crystal & space group & functional & result \\
\hline
Y2Fe2RhIr2B4 & Fmmm & r²SCAN & resistivity times mean free path along worst axis 17.7 ×10⁻¹⁶ Ω m² \\
Cs2NaMg2H7 & I4/mmm & r²SCAN+rVV10 & electron density of states mass 2.9 m_e; effective density of conduction states at 300 K 1.2e+20 per cm³; distance to the next conduction band 0.22 eV; hole mass 1.1 m_e; hole density of states mass 3.6 m_e; effective density of valence states at 300 K 1.7e+20 per cm³ \\